Calculated properties

Cu2B2Se3S in C2 by DFT (r2SCAN) -> hydrostatic piezoelectric coefficient 0.5 pC/N, least principal strain coefficient in a field along the polar axis -0.5 pC/N, largest piezoelectric shear coefficient 3.2 pC/N, largest coupling of a shear thickness vibration 0.4 %, sensing figure of a clamped film 2.9 GV/m